DFT results

| compound | space group | case | theory | remark | result |
|---|---|---|---|---|---|
| monoclinic perovskite bismuth scandate | - | F_O, Wyckoff position 8f (0.15, 0.03, 0.83), at the chemical potential limit most favorable to the defect | r2SCAN with HSE06 band edges | - | energy of formation for net charge +1 with the electron chemical potential at the VBM -2.22 eV; energy of formation for net charge 0 with the electron chemical potential at the VBM 1.27 eV; energy of formation for net charge -1 with the electron chemical potential at the VBM 4.84 eV |
| Sn(100) (I41/amd)/CrO2(110) (P42/mnm) stack | - | - | r2SCAN+rVV10 | - | separation work 1.96 J/m2; d_min (film–substrate) 2.13 Å; contact potential across the interface -2.05 eV |
| gallium phosphide (GaP) | - | diffusion of interstitial nitrogen, zinc-blende, q = 0, unpaired electrons: 1 | RPA+ on r2SCAN's orbitals | r2SCAN's gap at that k-point is only 0.34 eV in one structure, and the RPA is unsure at small gaps; The program warned of lost_moment | E_mig for diffusion in three dimensions 1.53 eV |
| Rb2NbBr4Cl2 | I4/mmm | - | r2SCAN+rVV10 | - | electron density-of-states effective mass 2.8 mₑ; effective conduction band density of states (300 K) 1.2e+20 cm⁻³; CB1–CB2 separation within the CBM spin channel 0.05 eV; hole effective mass 18 mₑ; density-of-states mass m_d* for holes 9.8 mₑ; VB effective density of states at 300 K 7.7e+20 cm⁻³ |